DFT results

ordered Mg$_{0.5}$Cd$_{0.25}$Zn$_{0.25}$Se (space group Amm2) by PET-OMAD-S (machine-learned potential) => cell volume 410.8 Å³, number of atoms in the cell 16